Computed values

crystal & space group & method & volume of the unit cell (Z = 2) [Å³] \\
\hline
In4Sc2Ag5Pd & I4mm & DFT-PBEsol & 459.8 \\